Simulation summary

| Compound | Symmetry | Functional | Result |
|---|---|---|---|
| Heusler AuCuZn2 | - | SevenNet-l3i5 (machine-learned potential) | unit cell volume (16 atoms) 236.4 Å³ |
| PtZnAg2 | P4mm | r2SCAN | volume of the conventional unit cell 63.08 Å³; number of formula units Z 1; volume per atom 15.77 Å³ |
| barium zinc arsenide Ba3Zn2As4 | C2/m | PBE | unit-cell volume 516.8 Å³; number of formula units Z 2 |
| 1T-PtSe2 | P-3m1 | vdW-DF-C09 | unit cell volume 62.64 Å³; number of atoms in the cell 3 |